Compound	Space group	Method	avg. Bader vol. (K) [Å^3]	avg. Bader vol. (Ni) [Å^3]	avg. Bader vol. (Rh) [Å^3]	avg. Bader vol. (Br) [Å^3]
KNiRhBr6	P312	r2SCAN+U+rVV10	22.4	11.1	14.5	34.6